GGA-PBEsol gives La$_2$FeNiO$_6$ (space group R$\bar{3}$, #148) a total magnetic moment per formula unit of 4.0 μB. r2SCAN+rVV10 predicts that K$_2$PdAs$_2$ (space group Cmcm, #63) has a total magnetic moment of 0.00 μB/formula unit. GGA-PBEsol predicts that NiMoCl6 (space group R-3) has a net magnetic moment of 0.00 μB/formula unit. GGA-PBE predicts that MgFeO$_3$ (space group R$\bar{3}$, #148) (remark: other calculations of this phase find no net moment) has a net moment per formula unit of 2.0 μB. r²SCAN predicts that Y$_3$Ni$_2$PdTl$_3$ (space group P$\bar{6}$, #174) has a net magnetic moment per formula unit of 0.00 μB. PBEsol+U gives CoZn$_5$O$_6$ (space group Cm, #8) (remark: not the ground state) a total magnetic moment of 3.01 μB per formula unit. r2SCAN+rVV10 gives Rb$_2$AgNbTe$_4$ (space group Fddd, #70) a total magnetic moment of 0.00 μB/formula unit. HSE predicts that HfTaTiRuO$_8$ (space group P$\bar{1}$, #2) (remark: another spin order may be lower) has a total spin moment per formula unit of 1.00 μB. revPBE+D3 predicts that CsCl-type YIr has a total magnetic moment of 0.00 μB per formula unit. r²SCAN predicts that LaAuSb (space group P6$_3$/mmc, #194) has a total magnetic moment of 0.00 μB/formula unit. r2SCAN+rVV10 predicts that RbGa3Te4 (space group Pbam) has a magnetic moment of 0.00 μB per formula unit. r2SCAN+D3 predicts that YSb$_4$I$_{15}$ (space group P$\bar{1}$, #2) has a total spin moment of 0.00 μB/formula unit. BEEF-vdW predicts that cobalt monophosphide (space group Pnma, #62) has a net moment of 0.00 μB/formula unit. r2SCAN+U predicts that Co2GeF8 (space group P-1) has a magnetic moment of 0.00 μB/formula unit. HSE gives MnZnCd$_2$In$_3$ (space group C2/m, #12) (remark: another spin order may be lower) a magnetic moment of 4.28 μB/formula unit. r2SCAN+rVV10 gives Ge$_2$AsP (space group P6$_3$mc, #186) a magnetic moment per formula unit of 0.00 μB. r2SCAN+U predicts that CoV$_3$O$_8$ (space group Iba2, #45) (remark: the magnetic order is undecided) has a magnetic moment per formula unit of 0.00 μB. GGA-PBE predicts that rutile-type iridium oxide has a total magnetic moment of 0.00 μB/formula unit. r²SCAN predicts that Na$_4$Zr$_3$O$_8$ (space group P4$_1$32, #213) has a total spin moment of 0.00 μB/formula unit. r²SCAN gives Fe$_4$Pt$_5$Al (space group P4/mmm, #123) a total spin moment of 14.35 μB per formula unit. r2SCAN+rVV10 gives β-iron selenide (space group P4/nmm, #129) a magnetic moment of 0.00 μB/formula unit. HSE gives manganese metasilicate (space group R$\bar{3}$, #148) a total magnetic moment of 0.00 μB per formula unit. r²SCAN gives Ti$_5$Bi$_2$ (space group C2/m, #12) a net moment per formula unit of 0.00 μB. r²SCAN gives KFe$_2$Sb$_2$ (space group Cmmm, #65) a magnetic moment per formula unit of 0.00 μB. r²SCAN predicts that LaY$_2$Si$_2$ (space group Cmmm, #65) (remark: the magnetic order is undecided) has a magnetic moment of 0.35 μB/formula unit. r²SCAN gives MgNb$_8$O$_{14}$ (space group Pbam, #55) a total magnetic moment per formula unit of 0.00 μB. r²SCAN predicts that Ge$_2$O$_3$(TeO$_3$) (space group P31m, #157) has a net magnetic moment of 0.00 μB per formula unit. r²SCAN predicts that Zn3Be2O5 (space group P21) has a net moment per formula unit of 0.00 μB. r2SCAN+U gives Ni$_{15}$Ti$_4$O$_{24}$ (space group P$\bar{3}$m1, #164) a magnetic moment of 16.00 μB/formula unit. r²SCAN gives Mg$_{16}$TiAl$_{12}$ (space group I$\bar{4}$3m, #217) (remark: the magnetic order is undecided) a total magnetic moment of 1.06 μB/formula unit. r²SCAN gives Pr$_6$O$_8$(O$_2$) (space group P1, #1) (remark: 4f moments left out) a net magnetic moment per formula unit of 0.00 μB. r²SCAN predicts that NiMnTi2N4 (space group P21/m) has a total spin moment of 0.00 μB per formula unit.